First-principles data

r²SCAN with spin–orbit coupling predicts that n-type carriers in rhombohedral YOF has a thermoelectric power at 300 K and a carrier density of 1e+18 cm⁻³ of -665 μV K⁻¹, a thermoelectric power at 300 K and a carrier density of 1e+19 cm⁻³ of -466 μV K⁻¹, a thermoelectric power at 300 K and a carrier density of 1e+20 cm⁻³ of -268 μV K⁻¹ and a thermoelectric power at 300 K and a carrier density of 1e+21 cm⁻³ of -81 μV K⁻¹. r²SCAN with spin–orbit coupling gives holes in the valence band of La3SiN4F [Pnma] a thermoelectric power at 300 K and a carrier density of 1e+18 cm⁻³ of 661 μV K⁻¹, a thermoelectric power at 300 K and a carrier density of 1e+19 cm⁻³ of 462 μV K⁻¹, a thermoelectric power at 300 K and a carrier density of 1e+20 cm⁻³ of 265 μV K⁻¹ and a thermoelectric power at 300 K and a carrier density of 1e+21 cm⁻³ of 79 μV K⁻¹. r²SCAN with spin–orbit coupling predicts that electrons in Ta12WO33 [C2] has a thermoelectric power at 300 K and a carrier density of 1e+18 cm⁻³ of -483 μV K⁻¹, a thermoelectric power at 300 K and a carrier density of 1e+19 cm⁻³ of -288 μV K⁻¹, a thermoelectric power at 300 K and a carrier density of 1e+20 cm⁻³ of -115 μV K⁻¹ and a thermoelectric power at 300 K and a carrier density of 1e+21 cm⁻³ of -23 μV K⁻¹. r²SCAN with spin–orbit coupling predicts that n-type carriers in BiPdSbO6 [P312] (remark: The undoped crystal's own electrons and holes change the coefficient by 10 μV/K or more up to 10¹⁸ per cm³ at 900 K, and the second set's often at heavier doping and lower temperature too. Those values hang on the gap, and on giving electrons and holes the same relaxation time. r2SCAN usually makes a gap too narrow. HSE06 gives these bands a gap of 1.62 eV) has a thermoelectric power at 300 K and a carrier density of 1e+18 cm⁻³ of -416 μV K⁻¹, a thermoelectric power at 300 K and a carrier density of 1e+19 cm⁻³ of -224 μV K⁻¹, a thermoelectric power at 300 K and a carrier density of 1e+20 cm⁻³ of -76 μV K⁻¹ and a thermoelectric power at 300 K and a carrier density of 1e+21 cm⁻³ of -35 μV K⁻¹. HSE06 with spin–orbit coupling gives n-type carriers in Ca3Ga2O6 [I4/mmm] a thermoelectric power at 300 K and a carrier density of 1e+18 cm⁻³ of -393 μV K⁻¹, a thermoelectric power at 300 K and a carrier density of 1e+19 cm⁻³ of -204 μV K⁻¹ and a thermoelectric power at 300 K and a carrier density of 1e+20 cm⁻³ of -69 μV K⁻¹. HSE06 with spin–orbit coupling gives holes in ZrRh3B [Pm-3m] a thermoelectric power at 300 K and a carrier density of 1e+18 cm⁻³ of -11 μV K⁻¹, a thermoelectric power at 300 K and a carrier density of 1e+19 cm⁻³ of -11 μV K⁻¹, a thermoelectric power at 300 K and a carrier density of 1e+20 cm⁻³ of 5 μV K⁻¹ and a thermoelectric power at 300 K and a carrier density of 1e+21 cm⁻³ of 49 μV K⁻¹. r²SCAN with spin–orbit coupling predicts that n-type carriers in NaAlF4 [Cmcm] has a thermoelectric power at 300 K and a carrier density of 1e+18 cm⁻³ of -424 μV K⁻¹, a thermoelectric power at 300 K and a carrier density of 1e+19 cm⁻³ of -231 μV K⁻¹ and a thermoelectric power at 300 K and a carrier density of 1e+20 cm⁻³ of -78 μV K⁻¹. HSE06 with spin–orbit coupling gives holes in the valence band of ordered Hg0.5Cd0.5S [Pmn21] a thermoelectric power at 300 K and a carrier density of 1e+18 cm⁻³ of 509 μV K⁻¹, a thermoelectric power at 300 K and a carrier density of 1e+19 cm⁻³ of 317 μV K⁻¹, a thermoelectric power at 300 K and a carrier density of 1e+20 cm⁻³ of 160 μV K⁻¹ and a thermoelectric power at 300 K and a carrier density of 1e+21 cm⁻³ of 58 μV K⁻¹. HSE06 with spin–orbit coupling gives holes in BaSrSn [Pnma] a thermoelectric power at 300 K and a carrier density of 1e+18 cm⁻³ of 451 μV K⁻¹, a thermoelectric power at 300 K and a carrier density of 1e+19 cm⁻³ of 258 μV K⁻¹ and a thermoelectric power at 300 K and a carrier density of 1e+20 cm⁻³ of 85 μV K⁻¹. r²SCAN with spin–orbit coupling gives holes in the valence band of Ca4PdO6 [R-3c] a thermoelectric power at 300 K and a carrier density of 1e+18 cm⁻³ of 752 μV K⁻¹, a thermoelectric power at 300 K and a carrier density of 1e+19 cm⁻³ of 554 μV K⁻¹, a thermoelectric power at 300 K and a carrier density of 1e+20 cm⁻³ of 360 μV K⁻¹ and a thermoelectric power at 300 K and a carrier density of 1e+21 cm⁻³ of 181 μV K⁻¹. r²SCAN with spin–orbit coupling predicts that electrons in MgGeO3 [P21/m] has a thermoelectric power at 300 K and a carrier density of 1e+18 cm⁻³ of -374 μV K⁻¹, a thermoelectric power at 300 K and a carrier density of 1e+19 cm⁻³ of -186 μV K⁻¹ and a thermoelectric power at 300 K and a carrier density of 1e+20 cm⁻³ of -56 μV K⁻¹. r²SCAN with spin–orbit coupling predicts that holes in the valence band of ordered PbZr0.5Ti0.5O3 [R3m] has a thermoelectric power at 300 K and a carrier density of 1e+18 cm⁻³ of 570 μV K⁻¹, a thermoelectric power at 300 K and a carrier density of 1e+19 cm⁻³ of 373 μV K⁻¹, a thermoelectric power at 300 K and a carrier density of 1e+20 cm⁻³ of 183 μV K⁻¹ and a thermoelectric power at 300 K and a carrier density of 1e+21 cm⁻³ of 53 μV K⁻¹.